Computed values

r2SCAN+DMFT at 600 K with a fixed double counting, paramagnetic run on ZrNbGa (space group P6_3/mmc), double counting: fixed, bands: r2scan, kelvin: 600 finished: DMFT gap in the paramagnetic phase = 0.0 eV, DFT+DMFT mass enhancement factor = 1.08, DMFT-calculated electronic heat capacity coefficient per f.u. = 3.3 mJ/(mol K²), largest long-lived local moment along one axis in paramagnetic DMFT = 0.08 μB, largest single-axis instantaneous local moment from dynamical mean-field theory = 1.67 μB